With r²SCAN, we obtain for CsNa2ScCl6 in R3, #146 a unit-cell volume (hexagonal axes, 30 atoms) of 847.1 Å³. Calculations on orthorhombic tungsten diphosphide with r2SCANh yield a unit cell volume (12 atoms) of 175.9 Å³. Calculations on Ti3O5 in C2/m with r²SCAN yield a conventional cell volume (Z = 4) of 367.4 Å³ and a volume per atom of 11.48 Å³. Calculations on MgLu3O in Pm-3m, #221 with PBEsol yield a volume of the conventional unit cell (Z = 1) of 100.5 Å³ and a volume per atom of 20.10 Å³. With vdW-DF3-opt2, we obtain for gallium telluride in R3m, #160 a unit-cell volume (hexagonal axes) of 366.0 Å³ and a number of atoms in the cell of 12. With r2SCAN+rVV10, we obtain for ThPtAu in P-6m2, #187 a unit cell volume (3 atoms) of 65.82 Å³. Calculations on Pt3AuBe2 in P4/mmm with r²SCAN yield a unit cell volume (6 atoms) of 78.12 Å³. Calculations on HgPbAsBi in R3m, #160 with LDA yield a cell volume (hexagonal axes, Z = 3) of 399.1 Å³. With r²SCAN, we obtain for CaY5Se6 in C2/m, #12 a volume of the conventional unit cell of 578.7 Å³ and a number of formula units Z of 2. Calculations on ordered Sn0.25Si0.75 in R3m, #160 with r²SCAN yield a cell volume (hexagonal axes, 24 atoms) of 565.1 Å³ and a volume per atom of 23.55 Å³. With revPBE, we obtain for VWO5 in I4mm, #107 a unit cell volume of 239.3 Å³ and a number of formula units Z of 2. With r2SCANh, we obtain for Ni2TiIn in Fm-3m a unit-cell volume (16 atoms) of 221.3 Å³. With PBEsol, we obtain for Ru2RhAl4 in R-3m a conventional cell volume (hexagonal axes) of 305.8 Å³, a number of atoms in the cell of 21 and a volume per atom of 14.56 Å³. Calculations on BiAsS3 in Pnma, #62 with PBEsol (remark: doubtful: it relaxed to a cell whose proportions differ from the given one's by over 8%) yield a unit cell volume (Z = 4) of 451.5 Å³. With PET-OMat-S (machine-learned potential), we obtain for NiSbSe4 in P2/m (remark: doubtful: it relaxed to a cell whose proportions differ from the given one's by over 8%) a cell volume (6 atoms) of 138.3 Å³. Calculations on Pb4HgZnTe6 in P3m1, #156 with r²SCAN yield a unit-cell volume of 493.8 Å³, a number of formula units Z of 1 and a volume per atom of 41.15 Å³.